DFT results

zinc-blende ZnSe (F-43m) | optB88-vdW | cell volume V (8 atoms) 193.0 Å³
K2SnI6 (#128) | DFT-PBE | cell volume V 792.7 Å³ | number of atoms in the cell 18 | volume per atom 44.04 Å³
Cs8O3I2 (C2/m) | r²SCAN+rVV10 | cell volume V 1120 Å³ | number of formula units Z 2
Al4P3As (#38) | DFT-PBEsol | cell volume V (32 atoms) 675.3 Å³
CdHgSTe (#156) | DFT-PBEsol | cell volume V 117.7 Å³ | number of atoms in the cell 4
MnSn2 (#140) | DFT-PBEsol | cell volume V 224.5 Å³ | number of formula units Z 4 | volume per atom 18.71 Å³
Ti4Co4SbAs3 (#215) | DFT-PBE | cell volume V 183.5 Å³ | number of formula units Z 1 | volume per atom 15.29 Å³
PdSi (#198) | DFT-PBEsol | cell volume V (Z = 4) 112.7 Å³